At the PBE level, hafnium tantalum nickel silicide (HfTa2Ni2Si3) (No. 63) shows a total magnetic moment of 0.00 μB per formula unit. According to r²SCAN, ZnB2S4 (No. 82) has a total magnetic moment of 0.00 μB per formula unit. According to r2SCAN+rVV10, intermetallic Sc2MnAlBi (No. 187) has a total magnetic moment of 0.00 μB per formula unit. According to PBE+U, K2Co2Si2O7 (No. 162) (remark: another spin order may be lower) has a total magnetic moment of 6.01 μB per formula unit.